Task: estimate the DFT (r2SCAN) result for full-Heusler Co2TiSi.
Answer: log moment slope with log volume 1.29 and hydrostatic bulk modulus 217 GPa

Task: estimate the DFT (r2SCAN) result for Ti6Al7 in R-3m.
Answer: log moment slope with log volume 12.4 and hydrostatic bulk modulus 114 GPa

Task: estimate the DFT (r2SCAN) result for ZrCoPt2 in P4/mmm.
Answer: log moment slope with log volume 1.69 and hydrostatic bulk modulus 207 GPa

Q: What does DFT (r2SCAN) give for Mn2Se3 in C2/m?
A: The log moment slope with log volume is 0.34 and the hydrostatic bulk modulus is 43.5 GPa.

Q: What does DFT (r2SCAN) give for orthorhombic SmCoGe in Pnma, #62 (remark: 4f moments left out)?
A: The log moment slope with log volume is 2.32 and the hydrostatic bulk modulus is 63.4 GPa.

Task: estimate the r2SCAN+rVV10 result for V3MoS8 in Cm.
Answer: log moment slope with log volume 0.90 and hydrostatic bulk modulus 37.5 GPa

Task: estimate the DFT (r2SCAN) result for WMn2B4 in Immm.
Answer: log moment slope with log volume 1.89 and hydrostatic bulk modulus 271 GPa

Q: What does DFT (r2SCAN) give for YMnAl in Imma?
A: The log moment slope with log volume is 0.62 and the hydrostatic bulk modulus is 69.8 GPa.

Task: estimate the DFT (r2SCAN) result for tetragonal NiPdO in P4/mmm, #123.
Answer: log moment slope with log volume 0.76 and hydrostatic bulk modulus 166 GPa

Task: estimate the DFT (r2SCAN) result for B19 TiPd in Pmma.
Answer: log moment slope with log volume 0.88 and hydrostatic bulk modulus 161 GPa

Q: What does DFT (r2SCAN) give for tetragonal Ni8Au in I4/mmm, #139?
A: The log moment slope with log volume is 0.63 and the hydrostatic bulk modulus is 207 GPa.

Task: estimate the DFT (r2SCAN) result for tetragonal La2TiZnSb2O2 in P-4m2, #115.
Answer: log moment slope with log volume 1.84 and hydrostatic bulk modulus 67.4 GPa

Q: What does DFT (r2SCAN) give for NbMnAs in P-62m?
A: The log moment slope with log volume is 1.33 and the hydrostatic bulk modulus is 149 GPa.

Q: What does DFT (r2SCAN) give for tetragonal MoPt in P4/mmm, #123?
A: The log moment slope with log volume is 5.06 and the hydrostatic bulk modulus is 283 GPa.

Task: estimate the r2SCAN+rVV10 result for monoclinic ordered Sr1.5Ca0.5Ni in C2/m, #12.
Answer: log moment slope with log volume 0.32

Task: estimate the DFT (r2SCAN) result for orthorhombic CoNiIr in Imm2, #44.
Answer: log moment slope with log volume 1.54 and hydrostatic bulk modulus 240 GPa